First-principles data

trigonal HfV3Ga2C2 [P3m1, trigonal] | PET-OMAD-S (machine-learned potential) | second-order elastic constant C44 128.5 GPa | Poisson's ratio (Voigt–Reuss–Hill average) 0.223 | isotropic aggregate VP 6.083 km/s | transverse acoustic velocity vT in polycrystalline form 3.632 km/s | Debye temperature from elastic wave velocities 514.4 K